Computed values

At the PET-MAD, anharmonic (SCPH), on a structure that the potential relaxed and DFT didn't level, Na2Au2Sn in C2/c (temperature: 300) shows a lowest static frequency in the superlattice at 300 K by SCPH in a learned potential of 18 cm⁻¹, a static frequency of the softest mode that doubles the cell at 300 K by SCPH in a learned potential of 24 cm⁻¹, an anharmonicity σ, with zero-point motion, at 300 K by SCPH in a learned potential of 0.32, a vibrational free energy at 300 K by SCPH in a learned potential of -60.8 meV per atom, a temperature from which it is stable by SCPH in a learned potential of 0.0 K and an anharmonicity σ, without zero-point motion, at 300 K by SCPH in a learned potential of 0.32.